Calculated properties

Q: What does r²SCAN+U give for MnSc2CrO6 (space group P2_1/c) (at 300 K)?
A: The frequency below which heat is carried (50%) is 86 cm-1 and the frequency below which heat is carried (90%) is 281 cm-1.

Q: What does DFT (r2SCAN) give for MnGa4 (space group Im-3m) (at 600 K)?
A: The frequency below which heat is carried (50%) is 72 cm-1 and the frequency below which heat is carried (90%) is 207 cm-1.

Q: What does DFT (r2SCAN) give for Cu2Mg11O13 (space group C2/m) (at 600 K)?
A: The frequency below which heat is carried (50%) is 110 cm-1 and the frequency below which heat is carried (90%) is 347 cm-1.

Task: estimate the r²SCAN+U result for ZnNiTiO4 (space group Imma) (at 600 K).
Answer: frequency below which heat is carried (50%) 67 cm-1 and frequency below which heat is carried (90%) 222 cm-1

Q: What does DFT (r2SCAN) give for Cu2CdSiTe2S2 (space group Fmm2) (at 300 K)?
A: The frequency below which heat is carried (50%) is 29 cm-1 and the frequency below which heat is carried (90%) is 61 cm-1.

Q: What does DFT (r2SCAN) give for Na2SnF6 (space group P4_2/mnm) (at 300 K)?
A: The frequency below which heat is carried (50%) is 45 cm-1 and the frequency below which heat is carried (90%) is 189 cm-1.

Q: What does r²SCAN+rVV10 give for K3Fe2Se4 (space group Pnma) (at 300 K)?
A: The frequency below which heat is carried (50%) is 29 cm-1 and the frequency below which heat is carried (90%) is 100 cm-1.

Q: What does r²SCAN+rVV10 give for ordered CdSe0.5S0.5 (space group I-42d) (at 300 K)?
A: The frequency below which heat is carried (50%) is 28 cm-1 and the frequency below which heat is carried (90%) is 58 cm-1.